Computed values

According to r²SCAN+U, cesium sodium titanium fluoride (Cs2NaTi3F12) in R-3m has a conventional cell volume (hexagonal axes) of 915.8 Å³ and a number of atoms in the cell of 54.
At the r²SCAN level, Ni3Te2S2 in R-3m shows a conventional cell volume (hexagonal axes, Z = 3) of 379.3 Å³ and a volume per atom of 18.06 Å³.
At the GGA-PBEsol level, KMg4PAs2 in P4/mmm shows a conventional cell volume (Z = 1) of 194.5 Å³.
At the HSE level, cesium silver copper telluride (Cs2AgCuTe2) in P-6m2 shows a conventional cell volume of 219.0 Å³ and a number of atoms in the cell of 6.
At the r²SCAN+U level, Ni3Sb(PO4)4 in Pm shows a conventional cell volume of 266.2 Å³, a number of atoms in the cell of 24 and a volume per atom of 11.09 Å³.
At the r²SCAN level, Hf2AuBe2 intermetallic in I4/mmm shows a conventional cell volume of 161.8 Å³ and a number of formula units Z of 2.
According to MS-PBEl, AuGaSTe in I2_12_12_1 has a conventional cell volume (16 atoms) of 415.0 Å³ and a volume per atom of 25.94 Å³.
At the GGA-PBEsol level, NbRuRhAl intermetallic in P4mm shows a conventional cell volume of 57.37 Å³, a number of formula units Z of 1 and a volume per atom of 14.34 Å³.